DFT results

SevenNet-l3i5 (machine-learned potential) gives LiBi2NbSe6 [C2/m] a unit-cell volume of 1192 Å³ and a number of atoms in the cell of 40.

PBE gives MgZn2O3 [P3m1, trigonal] a unit cell volume of 73.65 Å³ and a number of formula units Z of 1.

PBEsol predicts that Sn2SeTe [R-3m, rhombohedral] has a unit cell volume (hexagonal axes) of 343.4 Å³ and a number of formula units Z of 3.

r2SCAN gives Ag9Cu [Pmmm, orthorhombic] a unit cell volume of 167.6 Å³, a number of atoms in the cell of 10 and a volume per atom of 16.76 Å³.

r2SCAN+rVV10 predicts that AuTe2Cl [Cmcm, orthorhombic] has a cell volume (Z = 4) of 462.2 Å³.

PBE predicts that SnSi3 [P3m1, trigonal] has a cell volume of 95.82 Å³, a number of formula units Z of 1 and a volume per atom of 23.96 Å³.

PBEsol gives quartz (SiO2) [P3221, trigonal] a unit cell volume of 115.4 Å³ and a number of formula units Z of 3.

PET-MAD-S 1.6 (machine-learned potential) predicts that In2O [Pn-3m, cubic] has a unit-cell volume (Z = 2) of 123.9 Å³ and a volume per atom of 20.65 Å³.

MACE-MPA-0 (machine-learned potential) gives IrCo5Ni [I4mm] a cell volume V of 162.3 Å³ and a number of atoms in the cell of 14.

SOGGA predicts that Hg3SeTe2 [P63mc, hexagonal] has a cell volume (12 atoms) of 387.4 Å³.

PBEsol gives MnFePtCo [Pmmm] a conventional cell volume of 47.96 Å³ and a number of formula units Z of 1.

PBEsol gives Ta8NiSi3 [P422, tetragonal] a unit cell volume of 188.2 Å³, a number of formula units Z of 1 and a volume per atom of 15.68 Å³.

r2SCAN+rVV10 predicts that Tl3TmSc2Te6 [C2/m, monoclinic] has a volume of the conventional unit cell (Z = 2) of 763.7 Å³.

r2SCAN+rVV10 predicts that BiSnCl5 [P21/c, monoclinic] has a unit cell volume (28 atoms) of 733.9 Å³ and a volume per atom of 26.21 Å³.

optB86b-vdW gives Pt17SiO36 [P-3m1] a unit-cell volume of 630.7 Å³, a number of atoms in the cell of 54 and a volume per atom of 11.68 Å³.

PBEsol predicts that RhPdIn2 [Fm-3m, cubic] has a unit-cell volume of 266.6 Å³ and a number of atoms in the cell of 16.

PBEsol gives Rb3BaIn2Hf2SbO12 [P3m1, trigonal] a unit cell volume of 301.3 Å³ and a number of atoms in the cell of 21.

r2SCAN gives Ca3Sn5 [Cmcm, orthorhombic] a cell volume (Z = 4) of 905.9 Å³ and a volume per atom of 28.31 Å³.

r2SCAN gives Fe2CrAl [F-43m, cubic] a unit cell volume (16 atoms) of 201.9 Å³.

r2SCAN gives Mg3HfPd4 [P4/mmm, tetragonal] a volume of the conventional unit cell of 132.3 Å³ and a number of formula units Z of 1.

PBEsol gives In5As2Sb3 [Imm2, orthorhombic] a volume of the conventional unit cell of 638.7 Å³ and a number of formula units Z of 2.

r2SCAN gives Sn2SiGeO8 [Pmmn, orthorhombic] a conventional cell volume of 247.9 Å³ and a number of formula units Z of 2.

LAK gives Mn [Fm-3m, cubic] a unit cell volume (4 atoms) of 43.48 Å³.

r2SCAN+D3(BJ)-ATM gives MoP2 [Cmc21] a conventional cell volume of 175.1 Å³, a number of atoms in the cell of 12 and a volume per atom of 14.60 Å³.

r2SCAN gives Hf2Pt9Cd [P4/mmm] a conventional cell volume (Z = 1) of 192.6 Å³ and a volume per atom of 16.05 Å³.

r2SCAN predicts that Sr2SnZrO6 [Fm-3m] has a unit cell volume of 552.1 Å³ and a number of formula units Z of 4.

PBEsol predicts that TbPtAs [F-43m, cubic] has a conventional cell volume (Z = 4) of 255.2 Å³.

PBE predicts that Yb2Be2Al2O7 [R-3m, rhombohedral] has a cell volume V (hexagonal axes, 39 atoms) of 574.1 Å³.

PBEsol predicts that Pd2Au2Zn [Fmmm] has a volume of the unit cell of 303.2 Å³ and a number of formula units Z of 4.

r2SCAN predicts that Ca3Au3InAs2 [P-62m] has a unit-cell volume of 195.8 Å³ and a number of atoms in the cell of 9.

r2SCAN gives α-quartz-type GaAsO4 [P3121] a volume of the unit cell (18 atoms) of 248.7 Å³.

SOGGA gives Mg2Sn3S3Se2 [R-3m, rhombohedral] a unit cell volume (hexagonal axes) of 666.4 Å³, a number of atoms in the cell of 30 and a volume per atom of 22.21 Å³.